DFT results

CuPtSn2 in No. 58 by PET-OMat-S (machine-learned potential) => unit-cell volume 160.0 Å³, number of formula units Z 2
anti-Ruddlesden-Popper Sr4Sb2O in I4/mmm by SevenNet-l3i5+D3(BJ) (machine-learned potential) => volume of the conventional unit cell (Z = 2) 417.7 Å³, volume per atom 29.84 Å³
PbS4Sn2Zn in No. 8 by PET-MAD-S 1.6 (machine-learned potential) => cell volume V (Z = 2) 410.9 Å³
Cs8Ta8Si8PoS39 in P1 by HSEsol => cell volume 1665 Å³, number of atoms in the cell 64
GeRuSi2Y in No. 42 by PET-OMat-S (machine-learned potential) => unit-cell volume (Z = 4) 357.0 Å³
CdMgTe3Zn in No. 1 by r2SCAN meta-GGA => cell volume (Z = 2) 389.0 Å³, volume per atom 32.41 Å³
Cd2S3TeZn2 in No. 8 by PET-MAD-S 1.6+D3(BJ) (machine-learned potential) => volume of the unit cell 771.8 Å³, number of formula units Z 4
SbTeI (antimony telluride iodide) in No. 12 by vdW-DF3-opt2 => unit cell volume (12 atoms) 420.7 Å³
C8H9ClO2 in Pnma by r2SCAN+rVV10 => volume of the conventional unit cell 751.2 Å³, number of atoms in the cell 80
Be2CdSe2Te4Zn3 in No. 5 by HSE06 hybrid DFT => volume of the conventional unit cell 615.0 Å³, number of formula units Z 2
H12CrN4Cl2I in C2/m by GGA-PBEsol => cell volume 515.9 Å³, number of atoms in the cell 40
AsCo2SiY in No. 107 by r2SCAN meta-GGA => unit cell volume 150.7 Å³, number of atoms in the cell 10
Al3Au2In in No. 115 by optB88-vdW => volume of the unit cell 119.9 Å³, number of formula units Z 1
F4LiTl in No. 88 by optB86b-vdW => cell volume V 289.2 Å³, number of atoms in the cell 24
inverse spinel dizinc stannate in No. 91 by r2SCAN+rVV10 => unit cell volume (28 atoms) 321.2 Å³, volume per atom 11.47 Å³
Ti3W3Ge2Si in P-62m by MACE-MPA-0 (machine-learned potential) => volume of the unit cell (Z = 1) 139.8 Å³
As7La2SbSc6 in No. 44 by GGA-PBEsol => cell volume (32 atoms) 725.4 Å³, volume per atom 22.67 Å³
AlAu4Ga3Zr4 in No. 215 by GGA-PBEsol => volume of the conventional unit cell 241.8 Å³, number of formula units Z 1, volume per atom 20.15 Å³
fcc molybdenum by DFT-LDA => volume of the unit cell 60.81 Å³, number of atoms in the cell 4
lacunar spinel V4GaSe8 in F-43m by r2SCAN meta-GGA => unit cell volume (Z = 4) 1063 Å³
In3Zr in No. 139 by r2SCAN meta-GGA => cell volume (16 atoms) 357.2 Å³
Pr5Ru3Al2 in I213 by r2SCAN meta-GGA => volume of the conventional unit cell 976.0 Å³, number of atoms in the cell 40
inverse perovskite Ba3OPb by GGA-PBEsol => volume of the conventional unit cell 162.0 Å³, number of atoms in the cell 5, volume per atom 32.40 Å³
BiInO3 in P63/mmc by MACE-MPA-0 (machine-learned potential) => unit cell volume 156.0 Å³, number of atoms in the cell 10, volume per atom 15.60 Å³